Sn2LiI5 (space group #5), +1% axial strain in the [100] direction by r2SCAN meta-GGA -> distance from I to its farthest first-shell neighbor 3.447 Å, average lateral strain -0.215 %